Simulation summary

Q: What does DFT (r2SCAN) give for AgCu2Hf [Fm-3m, No. 225]?
A: The ħω_p (intraband, unscreened) is 5.16 eV, the lowest plasmon energy is 13.01 eV, the Q_LSP (−ε′/ε″) at 633 nm is 0.87, the solar absorptance of an opaque sample is 39 %, the visible transmittance T_vis at a film thickness of 10 nm is 51 % and the ⟨ε2^inter⟩ (800–2500 nm) is 31.

Q: What does DFT (r2SCAN) give for AlZn2Sr3 [Pnma, No. 62]?
A: The main component Vzz of the EFG tensor at Al is -1.67 ×10²¹ V/m², the asymmetry parameter of the electric field gradient at Al is 0.48, the magnitude of the Al quadrupole coupling constant is 5.91 MHz and the highest Al NQR frequency is 1.70 MHz.

Q: What does r2SCAN+rVV10 give for the trigonal Er2O2Se(0001)/orthorhombic Ba2ZnAs2(110) interface?
A: The work of separation W_sep is 0.474 J/m², the closest atomic contact across the interface is 2.69 Å and the dipole potential step across the interface is 0.748 eV.

Task: estimate the DFT (r2SCAN) result for NiCu5 [Cm].
Answer: plasma energy ħω_p 6.53 eV, rms band velocity at the Fermi level 6.38 ×10⁵ m/s, bulk resistivity × electron mean free path 7.77 ×10⁻¹⁶ Ω m², lowest free-carrier plasma energy 6.38 eV, ħω_p (max) 6.71 eV and figure of merit ρλ along the optimal transport axis 6.60 ×10⁻¹⁶ Ω m²

Task: estimate the DFT (PBEsol) result for LuYLi6As4 [C2/m, No. 12] (+3% biaxial strain in the (100) plane, other dimensions held).
Answer: lowest optical phonon frequency at Γ (imaginary shown as negative) 75.41 cm⁻¹

Q: What does G0W0 with spin-orbit coupling give for Ge7Si9 [P1, No. 1]?
A: The calculated band gap is 1.17 eV.

Task: estimate the DFT (r2SCAN) result for PdUSb [P6_3/mmc, No. 194].
Answer: plasma energy ħω_p 1.71 eV, rms band velocity at the Fermi level 2.64 ×10⁵ m/s, bulk resistivity × electron mean free path 49.4 ×10⁻¹⁶ Ω m², lowest free-carrier plasma energy 1.28 eV, ħω_p (max) 1.88 eV and figure of merit ρλ along the optimal transport axis 42.4 ×10⁻¹⁶ Ω m²

Task: estimate the DFT (r2SCAN) result for La2RuCu3 [Cm].
Answer: main component Vzz of the EFG tensor at Ru -8.06 ×10²¹ V/m², asymmetry parameter of the electric field gradient at Ru 0.13, magnitude of the Ru quadrupole coupling constant 89.7 MHz and highest Ru NQR frequency 26.8 MHz

Task: estimate the DFT (r2SCAN) result for MgZn2-type Au2K.
Answer: total DOS at the Fermi energy calculated with SOC 0.23 per eV per atom

Task: estimate the DFT (r2SCAN) result for Cu3P8S6Cl3 [Pnma].
Answer: Bader volume averaged over Cu sites 14.1 Å^3, Bader volume averaged over P sites 18.7 Å^3, Bader volume averaged over S sites 28.9 Å^3 and Bader volume averaged over Cl sites 28.8 Å^3

Q: What does HSE06 + spin-orbit coupling give for electrons in Al2SnO(BO3)2 [R32]?
A: The thermoelectric power (TEP) at 900 K with doping of 1e+18 per cubic centimetre is -786 μV/K, the thermoelectric power (TEP) at 900 K with doping of 1e+19 per cubic centimetre is -588 μV/K, the thermoelectric power (TEP) at 900 K with doping of 1e+20 per cubic centimetre is -389 μV/K and the thermoelectric power (TEP) at 900 K with doping of 1e+21 per cubic centimetre is -190 μV/K.

Q: What does PBEsol+DMFT at 600 K with a fixed double counting give for Cu4Pd3Mn [R-3m, No. 166] (double counting: fixed, bands: pbesol, kelvin: 600)?
A: The magnetic-ion share of the DMFT DOS at the gap edge where that share is smaller (0 if gapless or if a wide band sets the gap) is 0.00 % and the site-averaged persistent magnetic moment μ_Mn in DMFT is 4.00 μB.

Q: What does DFT (r2SCAN) give for Pb3Ra2O8 [C2/m, No. 12]?
A: The conduction-band effective mass along b is 0.32 m_e, the conduction-band effective mass at 9° from the c axis is 0.36 m_e and the effective electron mass at 9° to the a* axis is 0.41 m_e.

Task: estimate the DFT (r2SCAN) result for WTaAgO6 [P-31c, No. 163].
Answer: Bader volume averaged over Ag sites 18.3 Å^3, Bader volume averaged over Ta sites 9.2 Å^3, Bader volume averaged over W sites 8.7 Å^3 and Bader volume averaged over O sites 13.8 Å^3

Q: What does PBEsol+DMFT at 600 K with a fixed double counting give for η-Mn3W3C (double counting: fixed, bands: pbesol, kelvin: 600)?
A: The magnetic-ion share of the DMFT DOS at the gap edge where that share is smaller (0 if gapless or if a wide band sets the gap) is 0.00 %.

Q: What does DFT (r2SCAN) give for AlMg16Ba2 [R3m, No. 160]?
A: The Drude plasma frequency is 2.9 eV, the root mean square electron velocity on the Fermi surface is 0.44 ×10⁶ m/s, the DOS at EF summed over both spin channels is 0.43 per eV per atom, the electron–phonon coupling constant λ is 0.29, the transport electron-phonon coupling constant is 0.29 and the phonon energy at 50% of the integrated transport EPC strength λtr is 17 meV.

Task: estimate the r2SCAN+rVV10 result for KBrF [I4/mmm, No. 139].
Answer: mn* parallel to the (001) plane 2.6 m_e and me*[001] 0.70 m_e

Q: What does DFT (PBEsol) give for V3B2 [P4/mbm, No. 127] (+0.8% biaxial strain in the (001) plane)?
A: The n(589 nm) is 3.549 and the n(193 nm) is 1.401.

Q: What does DFT (r2SCAN) give for Pb3Sn2S4Se [R3m] (-0.8% biaxial strain in the (0001) plane)?
A: The lowest optical phonon frequency at Γ (imaginary shown as negative) is -36.54 cm⁻¹.

Task: estimate the DFT (r2SCAN) result for CoFe4B2P(112) [I4/mcm, No. 140].
Answer: electron work function 4.50 eV

Task: estimate the r2SCAN+rVV10 result for TlLiK2Sb2 [Ibam, No. 72].
Answer: intensity reflection coefficient at 450 nm 31 %, intensity reflection coefficient at 550 nm 30 %, intensity reflection coefficient at 633 nm 36 % and intensity reflection coefficient at 650 nm 36 %

Q: What does DFT (r2SCAN) give for MgAu4In [Cmmm]?
A: The intensity reflection coefficient at 450 nm is 63 %, the intensity reflection coefficient at 550 nm is 71 %, the intensity reflection coefficient at 633 nm is 81 % and the intensity reflection coefficient at 650 nm is 82 %.

Task: estimate the Boltzmann equation in r2SCAN+rVV10 result for AgIn3As2Te2 [P-4m2].
Answer: wave-like tunneling fraction of the lattice thermal conductivity at 300 K from r2SCAN with van der Waals corrections 3.74 % and mean fractional phonon linewidth ⟨Γ/ω⟩ at T = 300 K from vdW-corrected r²SCAN 3.5 %

Task: estimate the DFT (r2SCAN) result for Sc6As2PSe3 [C2/m].
Answer: 46 component of the elastic stiffness tensor in Voigt notation -7.9 GPa

Q: What does DFT (r2SCAN) give for LuNiP [P63/mmc]?
A: The ⟨ε2^inter⟩ (800–2500 nm) is 16.

Task: estimate the DFT (PBEsol) result for SnAuPd [I4mm, No. 107].
Answer: lowest optical phonon frequency at Γ (imaginary shown as negative) 94.67 cm⁻¹, basal-plane resistivity due to electron-phonon scattering at 300 K 13.53 μΩ·cm, c-axis resistivity due to electron-phonon scattering at 300 K 14.49 μΩ·cm, EPC constant λ 0.563 and electronic MFP λe (T = 300 K) 8.037 nm

Q: What does HSE06+BSE give for Al2ScN3 [P3m1, No. 156] (at 4 GPa)?
A: The binding energy of the lowest zero-momentum exciton is 0.472 eV, the lowest bright exciton energy is 3.848 eV and the n_BSE(589 nm) is 2.456.

Q: What does r2SCAN with HSE06 band edges give for cerium incorporated on the cadmium sublattice in Cd2Si2AsP3 [C2, No. 5] (in the growth that favours it most)?
A: The defect formation energy of the +2 charge state for EF at the valence band edge is 1.07 eV, the defect formation energy of the +1 charge state for EF at the valence band edge is 0.95 eV, the defect formation energy of the 0 charge state for EF at the valence band edge is 2.84 eV, the defect formation energy of the -1 charge state for EF at the valence band edge is 4.79 eV and the defect formation energy of the -2 charge state for EF at the valence band edge is 7.13 eV.

Q: What does r2SCAN with HSE06's shift give for amorphous Pb14Te86 oxide (remark: a learned potential made the glass)?
A: The calculated Tauc bandgap Eg is 3.630 eV and the n at 633 nm is 2.211.

Task: estimate the DFT (r2SCAN) result for CoYGe [P4/nmm, No. 129].
Answer: yttrium 4d density of states at the Fermi energy per eV per yttrium atom 0.34, cobalt 3d density of states at the Fermi energy per eV per cobalt atom 0.37, germanium 4s density of states at the Fermi energy per eV per germanium atom 0.004 and germanium 4p density of states at the Fermi energy per eV per germanium atom 0.18

Task: estimate the r2SCAN + spin-orbit coupling result for TaMnFeCo [F-43m].
Answer: spin magnetization μ₀M 1.14 T

Q: What does HSE06 + spin-orbit coupling give for holes in the valence band of SnZn2GeAs4 [I-4, No. 82]?
A: The thermoelectric power (TEP) at 600 K with doping of 1e+18 per cubic centimetre is 544 μV/K, the thermoelectric power (TEP) at 600 K with doping of 1e+19 per cubic centimetre is 348 μV/K, the thermoelectric power (TEP) at 600 K with doping of 1e+20 per cubic centimetre is 176 μV/K and the thermoelectric power (TEP) at 600 K with doping of 1e+21 per cubic centimetre is 72 μV/K.